Task: estimate the r2SCAN+U result for FeCrF6 [R-3] (at 600 K).
Answer: cubic forces at classical thermal displacements percent of harmonic 26, four phonon percent of heat carrying phonons scattering 16 and tunnelling percent of conductivity 12